First-principles data

r²SCAN with the coupling to phonons run on monoclinic V2Ti2C3 [C2/m, No. 12] finished: r2SCAN Sommerfeld coefficient = 8.18 mJ/(mol K²)
r²SCAN with the coupling to phonons run on cubic Rh7Sc4As6 [Im-3m, No. 229] finished: r2SCAN Sommerfeld coefficient = 23.51 mJ/(mol K²)
r²SCAN with the coupling to phonons run on hexagonal Ti2SiN [P63/mmc, No. 194] finished: r2SCAN Sommerfeld coefficient = 3.71 mJ/(mol K²)
r²SCAN with the coupling to phonons run on rhombohedral AlAg3 [R3, No. 146] finished: r2SCAN Sommerfeld coefficient = 1.71 mJ/(mol K²)
r²SCAN with the coupling to phonons run on LaNi3Si2 [P63/mmc] finished: r2SCAN Sommerfeld coefficient = 12.85 mJ/(mol K²)
r²SCAN with the coupling to phonons run on rhombohedral NbHf3C2N2 [R-3m, No. 166] finished: r2SCAN Sommerfeld coefficient = 9.02 mJ/(mol K²)
r²SCAN with the coupling to phonons run on rhombohedral WTi4C5 [R-3m, No. 166] finished: r2SCAN Sommerfeld coefficient = 7.31 mJ/(mol K²)
r²SCAN with the coupling to phonons run on tetragonal InZn2Ti [P4/mmm, No. 123] finished: r2SCAN Sommerfeld coefficient = 4.89 mJ/(mol K²)